1. Ni2CuAl3 (space group P-3m1): PBEsol+DMFT electronic heat capacity coefficient γ 3.996 mJ/(mol K²)
2. Cr3N2 (space group No. 167): PBEsol+DMFT electronic heat capacity coefficient γ 17.565 mJ/(mol K²)
3. ZrTiCo2 (space group Fm-3m), -2.4% biaxial strain in the (111) plane: PBEsol+DMFT electronic heat capacity coefficient γ 19.248 mJ/(mol K²)
4. Al2CoIr (space group No. 123): PBEsol+DMFT electronic heat capacity coefficient γ 5.488 mJ/(mol K²)
5. Ir4NiRh5(110) surface (space group No. 123), 3.8 Å thick: PBEsol+DMFT electronic heat capacity coefficient γ 71.62 mJ/(mol K²)
6. CrIr6Zr (space group No. 123), lattice parameters set to TaCrIr6 values: PBEsol+DMFT electronic heat capacity coefficient γ 19.352 mJ/(mol K²)
7. TiPtFeAl (space group I-4m2): PBEsol+DMFT electronic heat capacity coefficient γ 31.356 mJ/(mol K²)
8. N3Nb2V4 (space group No. 5): PBEsol+DMFT electronic heat capacity coefficient γ 14.571 mJ/(mol K²)
9. HfMn2Nb(110) surface (space group No. 123), 6.5 Å thick: PBEsol+DMFT electronic heat capacity coefficient γ 43.52 mJ/(mol K²)
10. MoPt2-type VPt2 (space group Immm), -2.25% biaxial strain in the (010) plane: PBEsol+DMFT electronic heat capacity coefficient γ 5.565 mJ/(mol K²)
11. Ag3Al3Ni (space group No. 160): PBEsol+DMFT electronic heat capacity coefficient γ 6.475 mJ/(mol K²)
12. CuAl2-type FeGe2: PBEsol+DMFT electronic heat capacity coefficient γ 30.45 mJ/(mol K²)
13. Fe2Ga10HfTa (space group No. 139): PBEsol+DMFT electronic heat capacity coefficient γ 16.53 mJ/(mol K²)
14. CaFe2PSi(100) surface (space group No. 107), 3.9 Å thick: PBEsol+DMFT electronic heat capacity coefficient γ 60.50 mJ/(mol K²)
15. CuNbTe2(001) surface (space group No. 11), 6.9 Å thick: PBEsol+DMFT electronic heat capacity coefficient γ 3.116 mJ/(mol K²)
16. InMn2Ti (space group No. 123): PBEsol+DMFT electronic heat capacity coefficient γ 104.68 mJ/(mol K²)